DFT results

ScZr2NbC4 (I4/mmm) by r2SCAN -> formation energy from the elements -0.85 eV atom⁻¹
HgTa2O6 (P42/mnm) by r2SCAN -> formation energy from the elements -2.46 eV atom⁻¹
rhombohedral Zr2Y3NaC4 (No. 166) by r2SCAN -> formation energy from the elements -0.53 eV atom⁻¹
ScRh6Si3P (P-6m2) by r2SCAN -> formation energy from the elements -0.98 eV atom⁻¹
W2RuPt (Pmm2) by PBE -> formation energy from the elements -0.11 eV atom⁻¹
monoclinic Al2GaInO6 (No. 8) by LDA (remark: doubtful: it includes the strain energy of another functional's geometry) -> formation energy from the elements -2.54 eV atom⁻¹
trigonal BiAlO4 (No. 154) by MACE-MPA-0 (machine-learned potential) -> formation energy from the elements -1.65 eV atom⁻¹
hexagonal NiCo4La (No. 187) by PBE -> formation energy from the elements -0.05 eV atom⁻¹
monoclinic WNb2HTe6 (No. 8) by r2SCAN -> formation energy from the elements -0.40 eV atom⁻¹
cubic Rh8Ni13Np2B6 (No. 225) by r2SCAN -> formation energy from the elements -0.29 eV atom⁻¹
orthorhombic In2BeF4 (No. 62) by r2SCAN -> formation energy from the elements -2.55 eV atom⁻¹
LiClO2 (P42/ncm) by r2SCAN+rVV10 -> formation energy from the elements -0.85 eV atom⁻¹
orthorhombic CdIr4B3 (No. 47) by r2SCAN -> formation energy from the elements -0.26 eV atom⁻¹
hexagonal La5Sb3As (No. 193) by LDA -> formation energy from the elements -1.23 eV atom⁻¹
rhombohedral Tc2FeNaO6 (No. 146) by r2SCAN+U -> formation energy from the elements -1.75 eV atom⁻¹
hexagonal zirconium monoxide (No. 189) by PBE -> formation energy from the elements -2.65 eV atom⁻¹
monoclinic La4I2BrCl3 (No. 8) by HSEsol -> formation energy from the elements -1.83 eV atom⁻¹
CuBeInS3 (P21) by r2SCAN -> formation energy from the elements -0.80 eV atom⁻¹
tetragonal silver indium sulfide by PET-OMAD-S (machine-learned potential) -> formation energy from the elements -0.43 eV atom⁻¹
orthorhombic Ir2CoThSi2 (No. 65) by r2SCAN -> formation energy from the elements -0.89 eV atom⁻¹
monoclinic SnIn7Ca (No. 8) by r2SCAN -> formation energy from the elements -0.16 eV atom⁻¹
rhombohedral La2Ca2N3I (No. 166) by HSE06 -> formation energy from the elements -1.29 eV atom⁻¹
tetragonal AlScAs2 (No. 115) by PBEsol -> formation energy from the elements -0.56 eV atom⁻¹
tetragonal Os4BaCsP4 (No. 123) by r2SCAN -> formation energy from the elements -0.65 eV atom⁻¹